DFT results

DFT-r2SCAN gives Al3Ga4ZnBa2 [P-4m2] a reflectance (450 nm) of 59 %, a reflectance (550 nm) of 58 %, a reflectance (633 nm) of 55 % and a reflectance (650 nm) of 55 %.

r2SCAN+U gives WCoLaNaO6 [P2_1] an electron mass (along b) of 3.2 m_e and an electron mass (along [10−1]) of 6.7 m_e.

r2SCAN+rVV10 predicts that GaSr2O3Br [P4/nmm] has a field gradient Vzz (Ga) of 1.14 ×10²¹ V/m², a field gradient's asymmetry (Ga) of 0.00, a quadrupole coupling size (Ga) of 4.72 MHz, a highest NQR line (Ga) of 2.36 MHz, a field gradient Vzz (Br) of 2.10 ×10²¹ V/m² and a field gradient's asymmetry (Br) of 0.00.

DFT-HSE06 predicts that CoNiY2O6 [R-3] has a calculated least direct gap of 2.07 eV.

DFT-PBEsol predicts that LiAgSO4 [I-4] has a formation energy of -1.45 eV per atom.

HSE06+D3 gives a two-dimensional crystal of Sn2MgO3 [Pmm2] (2 layers) a cleavage energy of 0.39 J/m².

DFT-r2SCAN predicts that Sc3PSe2 [Immm] has a resistivity times mean free path along worst axis of 30.3 ×10⁻¹⁶ Ω m².

DFT-r2SCAN gives Au6MgSc5 [Immm] an absorption of a small sphere in water (400 to 700 nm) of 28 μm²/μm³ and an absorption of a small sphere in water (700 to 1350 nm) of 6.8 μm²/μm³.